{"formula": "tetragonal PbTiO3", "sg": "P4mm", "xc": "LDA", "cell volume [Å³]": 60.25, "number of atoms in the cell": 5}